DFT results

| crystal | symmetry | method | result |
|---|---|---|---|
| RbYZnTe3 | #63 | DFT-HSE06 | unit cell volume 850.1 Å³; number of atoms in the cell 24 |
| B8 AlAs | - | DFT-PBEsol | unit cell volume (4 atoms) 71.97 Å³; volume per atom 17.99 Å³ |
| orthorhombic CaTiO3 | #62 | rigid-ion Morse (force field) | volume of the unit cell (20 atoms) 224.7 Å³; volume per atom 11.24 Å³ |
| K3AgTe2 | #167 | DFT-r2SCAN | cell volume (hexagonal axes, Z = 6) 1517 Å³; volume per atom 42.14 Å³ |